Calculated properties

With r2SCAN, we obtain for RuOF3 in No. 5 a cell volume (Z = 4) of 246.8 Å³.

With EAM (force field), we obtain for ZrPdAl in Imma a unit cell volume (12 atoms) of 217.4 Å³.

With r2SCAN, we obtain for Mg6SbAsN2 in No. 225 a cell volume V (Z = 4) of 625.6 Å³.

With PBEsol, we obtain for Y3Co2C2 in No. 119 a conventional cell volume of 249.8 Å³ and a number of atoms in the cell of 14.

With LDA, we obtain for PtAgCu2Al6 in No. 156 a conventional cell volume (Z = 1) of 152.5 Å³.

With r2SCAN, we obtain for Ag6Pb3ZnFe2S12 in No. 82 a unit cell volume of 1146 Å³ and a number of atoms in the cell of 48.

Calculations on Mg2PdPtH8 in No. 12 with HSE06 yield a volume of the unit cell of 224.9 Å³, a number of atoms in the cell of 24 and a volume per atom of 9.372 Å³.

Calculations on full-Heusler MnRu2Sb with PBEsol yield a unit cell volume of 233.8 Å³ and a number of atoms in the cell of 16.